DFT results

At the r²SCAN+rVV10 level, TlHgO (space group C2/m) (300 K) shows an a-axis lattice thermal conductivity of a single 100 nm grain of 2.1 W/m-K, a single-grain lattice thermal conductivity κl (b axis, 100 nm grain) of 1.1 W/m-K and a grain-interior phonon thermal conductivity parallel to c at 100 nm grain size of 1.5 W/m-K.
At the PET-MAD-S 1.6 (machine-learned potential) level, P incorporated on the Te sublattice in Sc4As3Te (space group Cmmm) (on 1 of 4 sublattice sites) shows a substitution energy of -0.70 eV.
According to HSEsol, alpha-MnMoO4 (remark: in its own antiferromagnetic order) has a magnetic moment of 0.00 μB/atom.
At the r²SCAN with HSE06 band edges level, the Rb self-interstitial in Rb2PdF6 (space group Fm-3m) (remark: further charges may be stable) shows a 0–0 transition energy for hole capture starting from charge state 0 of 2.48 eV, a relaxation energy for hole capture in charge state 0 of 1.43 eV, an avg. phonon energy (h⁺ capture at q = 0) of 47 meV, a Huang–Rhys factor S (lower bound, hole capture, q = 0) of 30.8, a classical hole capture barrier (q = 0) of 0.19 eV and a PL peak position for radiative hole capture by the 0 charge state of 1.04 eV.
At the DFT-PBEsol level, Ti2CuAl3 (space group Pm) (remark: doubtful: it relaxed to a cell whose proportions differ from the given one's by over 8%) shows a longitudinal sound velocity vl (polycrystalline) of 6.785 km/s, a transverse elastic wave velocity in the polycrystal of 3.801 km/s and an elastic Debye temperature θD of 508.6 K.
At the DFT-r2SCAN level, Ta3Fe3Co3ZnAl2 (space group Imm2) shows an elastic shear modulus of 119 GPa and a Young's modulus of 293 GPa.
According to r²SCAN+rVV10, 4H SiC(10-10) with a hexagonal Hf(10-10) overlayer has a minimum atom–atom distance between film and substrate of 2.26 angstrom and an interface dipole of -0.980 eV.
At the r²SCAN+rVV10 level, hexagonal WC(10-10) with a fcc Al(111) overlayer shows an ideal work of separation of 3.77 J/m2, a minimum atom–atom distance between film and substrate of 2.00 angstrom and a contact potential of -1.36 eV.
At the r²SCAN+rVV10 level, Ba2PdCuSb2 (space group P-6m2) shows an elastic tensor component C11 of 105 GPa, an elastic tensor component C12 of 56.4 GPa, an elastic tensor component C13 of 27.4 GPa, an elastic tensor component C33 of 78.2 GPa and an elastic tensor component C44 of 28.6 GPa.
According to HSE06 + SOC, electrons in Cu2ZnSiTe2Se2 (space group Fmm2) has a (S²σ/τ)_max at T = 300 K subject to abs(S) ≥ 100 μV/K of 2.5 ×10¹⁰ W/(m K² s), a (S²σ/τ)_max at T = 600 K subject to abs(S) ≥ 100 μV/K of 9.3 ×10¹⁰ W/(m K² s) and a (S²σ/τ)_max at T = 900 K subject to abs(S) ≥ 100 μV/K of 20 ×10¹⁰ W/(m K² s).
At the r²SCAN+D3(BJ) level, a neutral Al-on-B antisite in ScAl2B6 (space group P6/mmm) (54-atom cell) shows a density of states within about 0.4 eV of the Fermi energy of 0.154 states/eV per atom.
According to DFT-r2SCAN, Sc2Co3Ni5 (space group R-3m) has a formation energy from the elements of -0.25 eV per atom.